DFT results

When CB electrons in Ag3NbSe2S2 in No. 35 is calculated with HSE06 + spin-orbit coupling, the thermoelectric power at 900 K and a carrier density of 1e+18 cm⁻³ is -745 uV/K, the thermoelectric power at 900 K and a carrier density of 1e+19 cm⁻³ is -547 uV/K, the thermoelectric power at 900 K and a carrier density of 1e+20 cm⁻³ is -349 uV/K and the thermoelectric power at 900 K and a carrier density of 1e+21 cm⁻³ is -154 uV/K.
When a vacancy on the sulfur sublattice (V_S) in r-boron monosulfide in No. 166 is calculated with r2SCAN+rVV10 with HSE06 band edges, the free-to-bound emission linewidth at 300 K (hole capture in charge state -1) is 0.49 eV.